We ran DFT-r2SCAN on CoNi2Pd6 (Fmmm) and found that its magnetic moment is 0.67 Bohr magnetons per atom.
We ran r2SCAN+rVV10 on Br9Cs3GeMg2 (P-3m1) and found that its atomic volume is 31.6 Å³ per atom.
We ran DFT-r2SCAN on CoN36W18Zn17 (P-3m1) and found that its ΔEf is -0.40 eV per atom.
When the (111) surface of LaTe2 (P4/nmm) (ending in La over Te) is calculated with r2SCAN+rVV10, the surface energy γ is 0.54 J m-2.
When the Ru5V4Zr(110) surface (P4/mmm) (thickness t = 8.4 Å) is calculated with optB88-vdW, the electronic density of states near the Fermi level (within about 0.2 eV) is 0.996 states/eV per atom.
When C11H13Cl2N3OPt (P-1) is calculated with r2SCAN+rVV10, the energy above the convex hull is 233 meV per atom, the cohesive energy is 4.75 eV per atom, the mass per unit volume is 2.36 g/cm^3 and the formation energy per atom including spin-orbit coupling is -0.191 eV per atom.
When Ca4CdSn2 (R-3m) is calculated with DFT-PBEsol, the atomic volume is 30.3 Å³ per atom.
When Sn(100) (I41/amd) on top of Ag2SeO4(011) (Fddd) is calculated with r2SCAN+rVV10 with HSE06 band edges (remark: this method failed a lab check: a barrier's change between two metals on one substrate), the Ec − EF at the interface is 0.16 eV and the EF − Ev at the interface is 1.87 eV.
When C2Ta3 (R-3m) is calculated with DFT-r2SCAN, the resistivity–mean free path product along the worst axis is 17.5 ×10⁻¹⁶ Ω m².
When Ni3Cu2 (R-3m) is calculated with DFT-r2SCAN, the volume scaling exponent of the magnetic moment is 1.14 and the B is 192 GPa.
When C6H14O5 (P21) is calculated with r2SCAN + spin-orbit coupling, the SOC-induced valence-band spin splitting is 1 meV and the conduction-band spin splitting Δc is 0.00 meV.
We ran DFT-r2SCAN on Ga6Hf2Mn (C2/m) and found that its density of states at the Fermi energy is 0.34 per eV per atom.
We ran DFT-HSE06 on Ag2MnO4Zn (P2/m) and found that its theoretical band-gap energy is 1.66 eV.
When BiCoZr4 (P21/m) is calculated with DFT-r2SCAN, the density of states at the Fermi energy is 0.81 per eV per atom.
We ran r2SCAN + spin-orbit coupling on holes in α-Na2S2 (P-62m) (remark: The undoped crystal's own electrons and holes change the coefficient by 10 μV/K or more up to 10¹⁸ per cm³ at 900 K, and the second set's often at heavier doping and lower temperature too. Those values hang on the gap, and on giving electrons and holes the same relaxation time. r2SCAN usually makes a gap too narrow. HSE06 gives these bands a gap of 1.89 eV) and found that its 300 K Seebeck coefficient when doped to 1e+18 carriers per cubic centimeter is 573 μV K⁻¹, its 300 K Seebeck coefficient when doped to 1e+19 carriers per cubic centimeter is 378 μV K⁻¹, its 300 K Seebeck coefficient when doped to 1e+20 carriers per cubic centimeter is 203 μV K⁻¹ and its 300 K Seebeck coefficient when doped to 1e+21 carriers per cubic centimeter is 76 μV K⁻¹.
When ordered In0.25Al0.75N (P3m1) (+1.6% biaxial strain parallel to (0001)) is calculated with PET-MAD-S 1.6+D3(BJ) (machine-learned potential), the atomic volume is 11.8 Å³ per atom.
We ran DFT-PBEsol on S2TeZn3 (P3m1) and found that its theoretical direct gap Eg,dir is 0.247 eV.
We ran DFT-PBEsol on Co2FeMn3Ni6 (Pmm2) (+2% biaxial strain parallel to (001)) (remark: doubtful) and found that its energy difference ΔE with respect to the unstrained lattice is 11.55 meV per atom.
We ran r2SCAN+U on Rb2TiCl4 (C2/c) and found that its bulk modulus is 17 GPa.
When mobile electrons in yttrium hexacyanocobaltate (YCo(CN)6) (P63/mmc) is calculated with r2SCAN + spin-orbit coupling, the 600 K Seebeck coefficient when doped to 1e+18 carriers per cubic centimeter is -692 μV K⁻¹, the 600 K Seebeck coefficient when doped to 1e+19 carriers per cubic centimeter is -494 μV K⁻¹, the 600 K Seebeck coefficient when doped to 1e+20 carriers per cubic centimeter is -301 μV K⁻¹ and the 600 K Seebeck coefficient when doped to 1e+21 carriers per cubic centimeter is -139 μV K⁻¹.
When La2O6PdZn (P21/c) (T/K = 600) is calculated with DFT-r2SCAN, the lattice contribution to the thermal conductivity parallel to a is 2.3 W/m-K, the κL,b is 1.9 W/m-K and the phonon thermal conductivity parallel to c is 2.4 W/m-K.
We ran DFT-r2SCAN on AsAuCs2 (Cmcm) and found that its electron band mass is 0.42 m_0.
When wülfingite (zinc(II) hydroxide) is calculated with DFT-r2SCAN, the highest thickness-shear piezoelectric coupling K² is 0.4 %, the maximum e31,f is 0.11 C/m² and the maximum harvesting FOM (e31,f)²/(ε_0ε_r) is 0.26 GPa.
We ran DD-RSH-CAM on lithium thulium oxide (LiTmO2) (I41/amd) (remark: 4f levels left out) and found that its theoretical DD-RSH-CAM minimum direct gap minus fundamental gap is 0.03 eV.
We ran DFT-r2SCAN on F12HgRb2Zn3 (P21/m) and found that its DOS(EF) (with SOC) is 0.30 per eV per atom.
We ran r2SCAN+U on ZnMo2F8 (P-1) and found that its ΔEf is -2.68 eV per atom.
When Ca4Ti3SnSi4O20 (P-1) is calculated with DFT-r2SCAN, the me* at 18° from a is 3.5 m_0 and the effective mass of electrons (19° from the normal to the a–c plane) is 5.9 m_0.
When F2O3Sr4 (C2/m) is calculated with DFT-r2SCAN, the stiffness matrix element C44 is 23.8 GPa, the stiffness matrix element C55 is 23.2 GPa, the stiffness matrix element C66 is 41.1 GPa, the stiffness matrix element C15 is -7.8 GPa, the stiffness matrix element C25 is -5.4 GPa and the stiffness matrix element C35 is -5.0 GPa.
We ran DFT-HSE06 on silicon-site zirconium (Zr(Si)) in glassy SiN1.333 (remark: this method missed its lab check in oxides; a learned potential made the glass; often inside a band) and found that its std. dev. over sites, vertical level vs. VBM, 0 → -1 is 0.20 eV.
When the CaO6RhSr3(02-21) surface (R-3c) (O (out of SrCaO2) termination above O and Sr, from the bulk band edges) is calculated with DFT-HSE06, the surface ionization potential is 5.35 eV.
We ran DFT-r2SCAN on Fe5Pt6Ga (Immm) and found that its intraband plasma frequency is 5.23 eV, its Fermi-surface rms average of vF is 5.64 ×10⁵ m/s, its figure of merit ρ0λ is 14.2 ×10⁻¹⁶ Ω m², its ħω_p,min is 4.84 eV, its ħω_p (max) is 5.81 eV and its figure of merit ρλ along the optimal transport axis is 12.8 ×10⁻¹⁶ Ω m².
We ran DFT (LDA) on the FeMn2Sn(110) surface (F-43m) (thickness t = 4.2 Å) and found that its magnetic moment is 2.65 Bohr magnetons per atom.